Calculated properties

crystal, space group, system, functional, remark, result
Ta2MoCo8Ni, P3m1, -, EAM (force field), -, volume 12.6 Å³ per atom
AuAgCl6, P312, +2.25% shear strain between [0001] and [1-100], MACE-MPA-0 (machine-learned potential), -, energy relative to the unstrained cell 0.230 meV/atom; shear stress 0.133 GPa
tetragonal Pd3Ge, "I4/mcm, No. 140", -, DFT (r2SCAN), -, density of states within about 0.4 eV of the Fermi level 0.305 states/eV per atom
triclinic IrV2S6, "P-1, No. 2", -, r2SCAN+rVV10, -, elastic constant (C24) -10.9 GPa; elastic constant (C25) 0.0 GPa; elastic constant (C26) -0.8 GPa; elastic constant (C34) -36.9 GPa; elastic constant (C35) 0.4 GPa; elastic constant (C36) 0.0 GPa
triclinic C26H24Cl6Ga2P2, "P-1, No. 2", -, r2SCAN+rVV10, -, energy above hull 112 meV/atom; cohesive energy 4.83 eV/atom; density 1.69 g/cm³
monoclinic Ta2O5(100) with a trigonal GeO2(10-10) overlayer, -, -, r2SCAN+rVV10 with HSE06 band edges, -, valence offset (film less substrate) -1.29 eV; conduction offset (film less substrate) -0.544 eV
rhombohedral MgCdSe2, "R3m, No. 160", "Cd-site In, at the allowed chemical potentials that minimize its formation energy", r2SCAN+rVV10 with HSE06 band edges, further charges may be stable, formation energy with Fermi level at valence band top (charge +1) -1.42 eV; formation energy with Fermi level at valence band top (charge -1) 3.53 eV
cubic Li2PtF6, "Fm-3m, No. 225", -, OFR2, -, electron effective mass 1.25 electron masses
cubic Y2Ru2O7, "Fd-3m, No. 227", "(110) surface plane, top layer a half-occupied layer of YRu, then 2 O", DFT (r2SCAN), -, tensile surface stress averaged over directions 0.3 N/m
tetragonal ScAgSn2, "P4/mmm, No. 123", recoil-free γ-ray resonance absorption by tin-119, DFT (r2SCAN), -, isomer shift against CaSnO3 or SnO2 (Sn) 2.21 mm/s; quadrupole splitting (Sn) -1.59 mm/s; field gradient Vzz (Sn) 18.3 ×10²¹ V/m²; field gradient's asymmetry (Sn) 0.53
orthorhombic LaMgPdZn2, "Imm2, No. 44", -, DFT (r2SCAN), -, nearest neighbours (Pd–Zn) 2.61 Å; nearest neighbours (Zn–Zn) 2.67 Å; nearest neighbours (Mg–Pd) 2.69 Å; nearest neighbours (La–Pd) 3.14 Å
hexagonal Mg2MnWN4, "P63/mmc, No. 194", -, DFT (r2SCAN), -, density 7.62 g/cm³; energy above competing phases 0 meV/atom; cohesive energy 5.19 eV/atom; states at Fermi level 0.02 per eV per atom
triclinic Sr2WN3, "P-1, No. 2", -, HSE06 with spin–orbit coupling, -, undoped Seebeck coefficient with scattering by density of states (900 K) -972 μV/K
trigonal MnPtIrO6, "P-31c, No. 163", -, r2SCAN+U, -, quadrupole coupling size (O) 6.32 MHz; highest NQR line (O) 1.84 MHz
monoclinic Zr2TeO6, "P21/c, No. 14", -, DD-RSH-CAM with spin-orbit coupling, -, computed band gap 4.93 eV
spinel MgGa2O4, "Fd-3m, No. 227", -, hybrid DFT (HSE06), -, computed band gap 5.14 eV